Simulation summary

Within GGA-PBEsol, ScZn₂ in No. 65 is found to have a heat of formation of -0.38 eV atom⁻¹.
Within r²SCAN, Ag2SiTe3 in Cc is found to have a NLO coefficient d_powder of 239 pm/V, a d_max for E(2ω) ∥ E(ω) of 406 pm/V and a Miller's delta of 0.255 pm/V.
FeCo(110)/SiB₃(110) was studied in r2SCAN+rVV10, where its shortest nearest-neighbor distance across the interface equals 2.00 Å and its interface dipole barrier equals 0.79 eV.
TaMoGaC in No. 164 was studied in r²SCAN, where its L* equals 73, its CIELAB a* (+ red, − green) equals 5, its CIELAB b* (+ yellow, − blue) equals -2 and its CIE 1976 a,b chroma equals 6.
Within r²SCAN, ZrCrMn in Imma is found to have a Zr 4d orbital occupancy per atom of 3.2, an occupied Zr 4d band centre relative to E_F of -1.76 eV, a Cr 3d orbital occupancy per atom of 5.0, an occupied Cr 3d band centre relative to E_F of -2.10 eV, a Mn 3d orbital occupancy per atom of 5.7 and an occupied Mn 3d band centre relative to E_F of -2.70 eV.
Ho₉CSb₅O₄ in No. 85 was studied in r²SCAN, where its zz component of the C electric-field-gradient tensor in its principal axis system equals -0.12 ×10²¹ V/m², its (V_xx − V_yy)/V_zz at the C site equals 0.00, its zz component of the O electric-field-gradient tensor in its principal axis system equals -1.01 ×10²¹ V/m², its (V_xx − V_yy)/V_zz at the O site equals 0.75, its O quadrupolar coupling magnitude equals 0.626 MHz and its highest ν_NQR(O) equals 0.173 MHz.
Within r2SCAN shifted to the HSE06 gap, InS in No. 166 is found to have a n(E ⊥ c) at 589 nm of 3.84 and a refractive index at 589 nm for light polarized along c of 4.39.
Within r2SCAN+rVV10 with HSE06 band edges, a RuAl₂(001)/KO(111) stack is found to have a ΔE_v (RuAl₂ relative to KO) of 1.18 eV and a ΔE_c (RuAl₂ relative to KO) of -2.47 eV.